Simulation summary

* ordered GaP0.2As0.6Sb0.2 (R3m, No. 160): N12 volume of the unit cell (hexagonal axes, 30 atoms) 693.8 Å³
* In2Si2O7 (C2/m): MACE-MPA-0 (machine-learned potential) volume of the unit cell (Z = 2) 273.7 Å³